DFT results

RuAl2Co (Fm-3m) was studied in DFT (PBEsol), where its unit cell volume equals 196.4 Å³ and its number of formula units Z equals 4.